IrFe₂Nb [#123], 193Ir Mössbauer effect by r2SCAN meta-GGA → Ir IS vs. Ir metal 1.41 mm/s
IrSr₆N [#12], 193Ir Mössbauer effect by r²SCAN+rVV10 → Ir IS vs. Ir metal 2.82 mm/s
IrZr₃N [#63], 193Ir Mössbauer effect by r2SCAN meta-GGA → Ir IS vs. Ir metal 2.12 mm/s
BaIrO3 [P63/mmc], 193Ir Mössbauer spectrum by r2SCAN meta-GGA → Ir IS vs. Ir metal -0.84 mm/s
Ir₂Rh₄Sc₂B [#139], 193Ir Mössbauer effect by r2SCAN meta-GGA → Ir IS vs. Ir metal 0.74 mm/s
InIrTi [#12], 193Ir Mössbauer effect by r2SCAN meta-GGA → Ir IS vs. Ir metal 2.40 mm/s
IrMg₃ [#62], 193Ir Mössbauer effect by r2SCAN meta-GGA → Ir IS vs. Ir metal 1.25 mm/s